First-principles data

When MoIr (space group Pm-3m) is calculated with PET-OMAD-S (machine-learned potential), the cell volume is 30.02 Å³ and the number of formula units Z is 1.
When Ti4GeC3 (space group R-3m) is calculated with r2SCAN meta-GGA, the cell volume (hexagonal axes, 24 atoms) is 283.0 Å³ and the volume per atom is 11.79 Å³.
We ran rev-vdW-DF2 on CaI2 (space group P-3m1) and found that its cell volume is 119.7 Å³ and its number of formula units Z is 1.
When the Eu-Hg-Bi compound EuHgBi2 (space group I4/mmm) is calculated with r2SCAN+rVV10, the cell volume is 455.8 Å³, the number of formula units Z is 4 and the volume per atom is 28.49 Å³.
We ran r2SCAN meta-GGA on the Y-Pt-Sn compound Y2PtSn2 (space group C2/m) and found that its cell volume is 485.6 Å³ and its number of formula units Z is 4.